First-principles data

Calculations on VSnO$_4$ (space group P$\bar{4}$2$_1$m, no. 113) (temperature: 300) with Boltzmann equation in r²SCAN+U yield a r2SCAN+U average phonon linewidth-to-frequency ratio at room temperature of 2.5 % and a relative contribution of phonon coherences to the lattice thermal conductivity at room temperature (BTE, r2SCAN+U) of 6.57 %.